crystal, symmetry, functional, change of the mean refractive index with pressure [10⁻³ per GPa], largest stress-optic coefficient [per TPa], largest acousto-optic figure of merit for longitudinal sound [10⁻¹⁵ s³/kg], largest Brillouin figure n⁷p²/ρv [10⁻⁹ m² s/kg]
MgZn2S3, "Cmc21, #36", r²SCAN+rVV10, 1.35, 11.9, 0.68, 49.2